## Be₂(BO₃)(OH)·H₂O [P1, #1]
r²SCAN+rVV10 results
cell volume V: 88.77 Å³
number of formula units Z: 1
volume per atom: 8.070 Å³

## scheelite-type SmVO₄
DFT-r2SCAN results
cell volume V (24 atoms): 298.1 Å³

## CeSF [P6₃/mmc, #194]
DFT-PBEsol results
cell volume V (Z = 2): 107.3 Å³
volume per atom: 17.89 Å³

## Rb₂AsF₅ [I4mm, #107]
SCAN+rVV10 results
cell volume V (16 atoms): 293.9 Å³

## AlPb₂NbO₆ [Amm2, #38]
DFT-r2SCAN results
cell volume V: 246.1 Å³
number of formula units Z: 2

## Sn₅Ge₄C₃ [P3m1, #156]
DFT-PBEsol results
cell volume V: 234.3 Å³
number of formula units Z: 1

## Au2Ge [P63/mmc]
PET-OMAD-S (machine-learned potential) results
cell volume V: 105.2 Å³
number of atoms in the cell: 6
volume per atom: 17.54 Å³

## TaFeB [P6̄2m, #189]
DFT-r2SCAN results
cell volume V: 98.73 Å³
number of atoms in the cell: 9
volume per atom: 10.97 Å³

## NiCoPt₂ [Cmmm, #65]
EAM (force field) results
cell volume V: 102.0 Å³
number of formula units Z: 2
volume per atom: 12.75 Å³

## C7H8O [P21]
r²SCAN+rVV10 results
cell volume V (Z = 2): 282.2 Å³

## Na₃LiMo₆Se₈ [R3̄, #148]
DFT-r2SCAN results
cell volume V (hexagonal axes): 1121 Å³
number of formula units Z: 3

## WPtRh [I4mm, #107]
vdW-DF3-opt1 results
cell volume V (6 atoms): 88.98 Å³